First-principles data

* ordered Cd₀.₅Hg₀.₂₅Zn₀.₂₅Te [No. 6]: Stillinger-Weber (force field) transverse speed of sound in a polycrystal 1.709 km/s, elastic Debye temperature 178.6 K
* Zn₂Sc₆CS [No. 12]: PET-MAD-S 1.6 (machine-learned potential) transverse speed of sound in a polycrystal 3.314 km/s, elastic Debye temperature 409.6 K
* Co₄Lu₂GdLaSi₄ [No. 44]: MACE-MPA-0 (machine-learned potential) transverse speed of sound in a polycrystal 2.468 km/s, elastic Debye temperature 313.7 K
* ordered RhBiSe₀.₇₅S₀.₂₅ [No. 146]: PET-OMat-S+D3(BJ) (machine-learned potential) transverse speed of sound in a polycrystal 2.321 km/s, elastic Debye temperature 281.9 K